- zinc-blende GeSi in F-43m, Gd on Si's site, in the growth that favours it most: r2SCAN with HSE06 band edges formation energy in the -1 charge state with the Fermi level at the valence band maximum 4.16 eV
- B4 Ir2 La2 Rh3 in Fmmm, orthorhombic: r2SCAN meta-GGA elastic stiffness constant C11 410 GPa, elastic stiffness constant C12 113 GPa, elastic stiffness constant C13 110 GPa, elastic stiffness constant C22 281 GPa, elastic stiffness constant C23 134 GPa, elastic stiffness constant C33 378 GPa
- a-Ta0.7Al0.3O2.2: r2SCAN+rVV10 (remark: a learned potential made the glass) mass density (ρ) 6.549 g/cm³, Young's modulus (Y) 96.622 GPa, average coordination number of the cations 5.188, bond length (mean) 1.911 Å, formation energy per atom -3.065 eV atom⁻¹
- Hf2 Se2 Ta1 Te6 Zr1 in P1, triclinic: LAK (remark: doubtful: it includes the strain energy of another functional's geometry) ΔH_f -0.83 eV atom⁻¹
- Cu1 F6 Li2 Pd1 in P1, triclinic: r2SCAN meta-GGA magnetic moment per atom 0.00 μ_B/atom
- Ca8 Cu2 In1 in C2/m, monoclinic: r2SCAN meta-GGA colour parameter L* 84, a* -2, CIELAB b* 5, C* value in CIELAB color space 6
- N1 Na1 O1 Si1 in Pca2_1, orthorhombic: r2SCAN meta-GGA volume 11.5 A^3/atom
- α-quartz GeO2 in P3121, vacancy of Ge next to a vacancy of O: HSE06 hybrid DFT (remark: v_Ge–v_O can rearrange into a lower defect) defect magnetic moment μ in the q = +1 state 1 μB, defect magnetic moment μ in the q = -2 state 0 μB
- MnAl5 in P-62m: r2SCAN meta-GGA magnetisation μ_0M computed with the r²SCAN functional 0.00 T
- As1 Cd1 P1 Si1 in Cc, monoclinic: r2SCAN + spin-orbit coupling hole-band spin splitting 7 meV, spin-splitting parameter α of the valence band 0.23 eV Å, SOC-induced conduction-band spin splitting 0.00 meV, spin-splitting coefficient α for conduction electrons 0.10 eV Å
- Ge1 In2 Te1 in I-42d, tetragonal, evaluated at temperature T = 300 K: r2SCAN+rVV10 phonon thermal conductivity (κ_ph) 5.4 W m-1 K-1, lattice thermal conductivity κ_pure of isotopically pure material 5.4 W m-1 K-1, lattice thermal conductivity at a grain size of 100 nm 2.8 W m-1 K-1, phononic thermal diffusivity 4.3 mm²/s, C_V per unit volume 1.24 MJ/(m³ K), heat-capacity-weighted anharmonic phonon linewidth as a percentage of frequency 1.0
- Mo1 Rh1 V2 in P4/mmm, tetragonal: DFT (PBEsol) DOS near E_F (about ±0.2 eV) 1.150 states/eV per atom, mean Fermi velocity ⟨v_F⟩ 2.994 10⁵ m/s, VRH shear modulus G 91.30 GPa, Young's modulus (Voigt–Reuss–Hill average) 244.2 GPa, elastic tensor component C11 370.1 GPa, elastic tensor component C12 185.6 GPa
- chalcopyrite AgGaS2 in I-42d, Ga on S's site: r2SCAN with HSE06 band edges (remark: further charges may be stable) ε(3+/1+) − E_v 0.17 eV, E_c − ε(3+/1+) 2.08 eV, ε(1+/0) − E_v 1.23 eV, E_c − ε(1+/0) 1.02 eV, ε(0/1−) − E_v 1.70 eV, E_c − ε(0/1−) 0.55 eV
- Sc2S3 in Fddd, +1.2% biaxial strain in the (001) plane: SevenNet-l3i5 (machine-learned potential) E(ε) − E(0) 2.065 meV atom⁻¹, avg. in-plane stress (+ = tension) 1.259 GPa
- Co3 Pd1 Sb4 in P6_3/mmc, hexagonal: r2SCAN meta-GGA maximum local magnetic moment 1.05 μB, spontaneous magnetization 0.00 T, abs(P(E_F)) 0.00 %, energy gain of the FM state over the most stable alternative spin configuration -17 meV per magnetic atom
- a-Te0.3333O0.6667, substitutional Si impurity at the Te site: HSE06 hybrid DFT (remark: this method failed its lab check; a learned potential made the glass; the carrier often lies away from the defect) σ[ε(+1/0)] over sites, level referenced to the VBM 0.24 eV, σ[ε(0/-1)] over sites, level referenced to the VBM 0.10 eV, σ[ε(-1/-2)] over sites, level referenced to the VBM 0.39 eV, σ[ε(0/-2)] over sites, level referenced to the VBM 0.21 eV
- ordered ZrGe0.5Si0.5Se in P-4m2, tetragonal: r2SCAN meta-GGA ΔH_f -1.19 eV atom⁻¹
- B2 Ga1 Mg2 Rh5 in P4/mbm, tetragonal, pair of Ga_Mg and Mg_Ga antisite defects, charge: 0: r2SCAN meta-GGA close anti-site pair energy 1.47 eV
- Ba1 Hg1 Se2 in Pmc2_1, orthorhombic, Se-on-Hg antisite defect, 2b (0.5, 0.35, 0.84): r2SCAN+rVV10 with HSE06 band edges (remark: further charges may be stable) ε(2+/1+) − E_v 0.29 eV, E_c − ε(2+/1+) 1.28 eV, ε(1+/0) − E_v 0.53 eV, E_c − ε(1+/0) 1.04 eV, ε(0/2−) − E_v 1.10 eV, E_c − ε(0/2−) 0.47 eV
- B5P2AsSb2 in C2, (100) surface, 3.8 Å film: SG4 (remark: doubtful) WF 4.48 eV
- Cl1 Pt1 Se1 in P4_2/mmc, tetragonal: r2SCAN meta-GGA calculated band gap with SOC 0.00 eV
- Mg1 O6 Ti2 V1 in R3, rhombohedral: r2SCAN+U electron band mass 4.40 m0
- La3NiIn5 in P-62m: r2SCAN meta-GGA electron occupation of the 5s subshell per indium atom 1.1, occupied In 5s band centre relative to E_F -5.66 eV, electron occupation of the 5p subshell per indium atom 2.1, occupied In 5p band centre relative to E_F -2.20 eV
- vertical PtSeTe/WTeSe heterostructure of monolayers: r2SCAN+rVV10 binding energy per unit area 15.92 meV/Å², separation between the two sheets 3.708 Å, interface dipole -0.053 eV
- Immm CsS(010) on P21/c Ba2Bi2O5(10-1): r2SCAN+rVV10 work of separation (WoS) 0.38 J m⁻², shortest interatomic distance across the interface 2.81 Å, interface dipole 0.68 eV
- B1 CdO: DFT (PBEsol) shear modulus μ 49 GPa, Young's modulus (Y) 131 GPa
- C8H18BBr2NO2 in P-1: HSE06 hybrid DFT calculated E_g^dir 5.77 eV, calculated band gap with SOC 5.73 eV
- Pd3Ag2Au4 in P31m, (11-22) surface: r2SCAN meta-GGA surface energy σ 1.20 J m⁻²
- Ag2 Al4 Co1 Ta1 in P4/mmm, tetragonal: MACE-MPA-0 (machine-learned potential) volume 15.4 A^3/atom
- ordered Li0.5Na0.5Cl in I-42d, tetragonal: TASK electron band mass 0.55 m0
- Ba2 Cu3 Eu1 O7 in Pmmm, orthorhombic: r2SCAN meta-GGA ΔH_f -1.93 eV atom⁻¹
- In1 Pd4 Sb3 Sr2 in P-4m2, tetragonal: r2SCAN meta-GGA DOS at the Fermi level (SOC included) 0.52 per eV per atom